Calculated properties

PBEsol predicts that a NiAu(001) slab (space group P4/nmm) (d<sub>slab</sub> = 6.9 Å) has a WF of 5.14 eV. r2SCAN+SOC predicts that a Hf<sub>3</sub>Al<sub>2</sub>(100) slab (space group P4<sub>2</sub>/mnm) (d<sub>slab</sub> = 7.5 Å) has a WF of 3.82 eV. r²SCAN gives a Co<sub>7</sub>Al<sub>12</sub>(001) slab (space group P-1) (terminated by Al over 2 Al) a WF of 4.00 eV. r²SCAN gives a Co<sub>3</sub>Ga<sub>4</sub>(0001) slab (space group R-3m) (terminated by Ga over Co) a WF of 4.81 eV. r²SCAN predicts that the (100) surface of Sc3In (space group Pm-3m) (ending in ScIn over 2 Sc) has a WF of 3.44 eV. r²SCAN predicts that the (100) surface of Ni2AlO4 (space group Fd-3m) (ending in half a plane of Al over Ni2O4) has a WF of 5.59 eV. r2SCAN+rVV10 gives the (02-21) surface of Hf2CuAl3 (space group R-3m) a WF of 4.16 eV. HSE06 gives a (10-10) slab of Y<sub>3</sub>PtIn<sub>3</sub>Sn<sub>2</sub> (approximately 13 Å thick, indexed in the unit cell of the ordered structure) a WF of 3.58 eV.